compound & symmetry & case & method & calculated E_g [eV] \\
\hline
Ca₂ClO₃Sc & P4/nmm, no. 129 & using the Sr₂ScO₃Cl cell parameters & HSE & 5.28 \\
Ca₂MoO₈W & P2/c, no. 13 & (2,2) superlattice & GGA-PBEsol & 3.49 \\
AgF₆Ta & P3̄1c, no. 163 & - & HSE & 5.43 \\
Ga₂LuZn & P4/mmm, no. 123 & - & r²SCAN & 0.00 \\
Br₅KTc & P1̄, no. 2 & - & r2SCAN+rVV10 & 1.06 \\
BiC₂Hf₄Sn & P6̄m2, no. 187 & - & r²SCAN & 0.00 \\
Ru2Rh4Ni5 & P-1 & - & HSE & 0.00 \\
Ba₃O₇Tc₂ & I4/mmm, no. 139 & - & HSE & 2.87 \\
O₄TiV & I4₁md, no. 109 & - & r2SCAN+U & 0.76 \\
HfS₂Se₂V & Pm, no. 6 & two-dimensional (2D) nanosheet, layer count 1 & HISS & 0.00 \\
NiSn₆Y₂ & Amm2, no. 38 & - & r²SCAN & 0.00 \\
AlCd₂O₄ & I4/mmm, no. 139 & - & r2SCAN+D4 & 0.00 \\
Rb2NiSnBr6 & Fm-3m & - & HSE & 2.00 \\
AgIn₂Ni₃Zr₂ & P4̄m2, no. 115 & +3% [001] uniaxial strain & LDA & 0.00 \\
Ta5C3 & P63/mmc & - & r²SCAN & 0.00 \\
MgRuS₂ & P3̄m1, no. 164 & - & DD-RSH-CAM with spin-orbit coupling & 2.00 \\
HfMo₅Nb₂ & I4/mmm, no. 139 & - & HSE & 0.00 \\
Cd₂Hg₂S₅Sn & Imm2, no. 44 & - & DD-PBE0 & 0.92 \\
Ge₄SeSnTe₄ & R3m, no. 160 & - & HSE & 0.75 \\
Cl₂K₂O₄ & P4/nmm, no. 129 & - & HSE & 5.85 \\
AsCuO₅Ru & P1̄, no. 2 & - & HSE & 1.46 \\
LuO₈ScV₂ & I4̄m2, no. 119 & - & TASK & 3.71 \\
CdMgSe₂ & P3m1, no. 156 & - & r2SCAN+rVV10 & 1.64 \\
MoRu₂ & I4/mmm, no. 139 & - & PBEsol+DMFT & 0.00 \\
BeMg₃N₂O & P4/mmm, no. 123 & - & TASK & 2.57 \\
CaF₈In₂ & C2/m, no. 12 & - & GW (G₀W₀@r2SCAN) & 9.01 \\
C₁₅H₁₂Br₂O₃ & P1̄, no. 2 & - & HSE & 3.72 \\
AlGa₂Ni₂ & P3̄m1, no. 164 & (0001)-plane biaxial strain: -0.5% & optB86b-vdW & 0.00 \\
Cd₂O₇Sb₂ & Imma, no. 74 & - & HSE & 2.53 \\
LaPt₄ & I4/mmm, no. 139 & - & HSE03 & 0.00 \\
MgZnBiSbN4 & Pc & +2% biaxial strain in the (001) plane & DSH & 1.84 \\
CrCu₂S₈Ti₃ & R3̄m, no. 166 & - & HSE & 0.00 \\